Simulation summary

compound	space group	case	method	remark	result
CuPN$_{2}$	I-42d, #122	uniaxial strain ε = -2.4% along [001]	PET-OMat-S+D3(BJ) (machine-learned potential)	-	E$_{strained}$ − E$_{unstrained}$ 3.184 meV/atom; uniaxial stress (+ tensile, − compressive) -4.458 GPa
half-Heusler ErPtSb	-	-	r2SCAN	-	volume per atom 23.2 Å³/atom
CoRh$_{14}$Pt intermetallic	Amm2, #38	-	r2SCAN	-	shortest Co–Rh bond length 2.66 Å; Rh–Rh nearest-neighbor distance 2.66 Å; shortest Rh–Pt bond length 2.68 Å
potassium magnesium chloride (K$_{2}$MgCl$_{4}$)	I4/mmm, #139	-	r²SCAN+rVV10	-	volume per atom 26.5 Å³/atom
Ta$_{2}$NbGa intermetallic	P4/mmm, #123	-	r2SCAN	-	(ρλ)_max (worst transport axis) 18.6 ×10⁻¹⁶ Ω m²
Y8Si3PTe3	R-3m	-	r²SCAN+rVV10	-	occupied Te 5s band center relative to the Fermi level -12.14 eV; per-atom electron population of the occupied Te(5p) states 4.5; occupied Te 5p band center relative to the Fermi level -3.79 eV
Cu$_{2}$Al intermetallic	I4/mmm, #139	-	r2SCAN	-	volume per atom 12.3 Å³/atom
zinc aluminum sulfide (Zn$_{3}$Al$_{2}$S$_{6}$)	R3, #146	600 K	r2SCAN	-	lattice thermal conductivity along the a axis within a single 100 nm grain 2.8 W/m-K; phonon thermal conductivity in the b direction inside one 100 nm grain 2.8 W/m-K; κ$_{L}$ along c in a single 100 nm grain 2.4 W/m-K
amorphous SiO2/HfO2 with an oxide layer of Ac	-	-	r2SCAN	a learned potential made the glass	thickness increment Δt 3.35 Å; formation energy E$_{f}$ per cation (crystalline oxide reference) -0.646 eV
HfH$_{2}$Te	R3m, #160	-	r²SCAN shifted to the HSE06 gap	-	index of refraction at 589 nm for light polarized perpendicular to the c-axis 3.54; n (E ∥ c, λ = 589 nm) 4.44
Ba$_{2}$IrCu intermetallic	R3m, #160	-	r2SCAN	-	unscreened plasma frequency 2.1 eV; square root of the mean-square Fermi velocity 0.43 ×10⁶ m/s; ħω_ln 8.7 meV; λ-weighted rms phonon frequency √⟨ω²⟩ 12 meV; λ⟨(ħω)²⟩ 12 meV²; λ-weighted median phonon energy 9.0 meV
Ag$_{3}$Sc(AsO$_{4}$)$_{2}$	C2/m, #12	-	r2SCAN	-	shortest As–O bond length 1.68 Å; shortest Sc–O bond length 2.10 Å; shortest Ag–O bond length 2.22 Å